First-principles data

zincblende indium(III) arsenide by LDA => unit cell volume (8 atoms) 218.8 Å³, volume per atom 27.35 Å³
body-centered cubic molybdenum by r2SCAN+rVV10 => unit cell volume 31.06 Å³, number of atoms in the cell 2
tetragonal Ti5Sn2H8 (P4/mmm, #123) by r2SCAN => unit cell volume (15 atoms) 152.6 Å³
HfSi3C4 (P-4m2) by SevenNet-0 (machine-learned potential) => unit cell volume (8 atoms) 93.67 Å³, volume per atom 11.71 Å³
orthorhombic LiBeN (Pnma, #62) by r2SCAN+rVV10 => unit cell volume (12 atoms) 103.1 Å³
trigonal Mn3Ta6O11 (P-3m1, #164) by r2SCAN+U => unit cell volume (Z = 1) 235.6 Å³, volume per atom 11.78 Å³
K2GeBr6 (I4/m) by r2SCAN => unit cell volume 561.7 Å³, number of atoms in the cell 18, volume per atom 31.21 Å³
tetragonal ScHf2Pt3 (P4/mmm, #123) by LDA => unit cell volume (Z = 1) 103.4 Å³, volume per atom 17.23 Å³
orthorhombic BaCa2Al (Cmcm, #63) by MACE-MPA-0 (machine-learned potential) (remark: doubtful: it relaxed to a cell whose proportions differ from the given one's by over 8%) => unit cell volume 632.8 Å³, number of formula units Z 4
monoclinic Ni7PtAl4 (Pm, #6) by PBEsol => unit cell volume (Z = 1) 139.8 Å³, volume per atom 11.65 Å³
rhombohedral Zr3O (R-3c, #167) by rev-vdW-DF2 => unit cell volume (hexagonal axes) 426.5 Å³, number of atoms in the cell 24
Cs2HgPdF6 (Fm-3m) by r2SCAN => unit cell volume 719.6 Å³, number of atoms in the cell 40, volume per atom 17.99 Å³